Simulation summary

When ScCuSeS (space group C2/m, No. 12) is calculated with DFT-r2SCAN, the cell volume V (16 atoms) is 313.4 Å³.

We ran DFT-r2SCAN on TiTa$_3$C$_4$ (space group I4/mmm, No. 139) and found that its unit cell volume is 174.1 Å³, its number of atoms in the cell is 16 and its volume per atom is 10.88 Å³.

We ran DFT-HSE06 on AuAs (space group Cmcm) and found that its cell volume V (8 atoms) is 173.5 Å³ and its volume per atom is 21.69 Å³.

We ran DFT-r2SCAN on orthorhombic BaBr$_2$ and found that its unit cell volume is 414.6 Å³ and its number of atoms in the cell is 12.